DFT results

compound; space group; method; calculated band gap [eV]
CuCdCl4; C2/c; r2SCAN+rVV10; 1.2